Calculated properties

Task: estimate the r2SCAN result for orthorhombic GeSe (temperature: 300, carriers: holes, doping: 19).
Answer: polar optical phonon (POP) fraction of intrinsic hole scattering at 300 K 90 % and inverse hole lifetime due to polar phonons in the impurity-free crystal at 300 K 52.3 per ps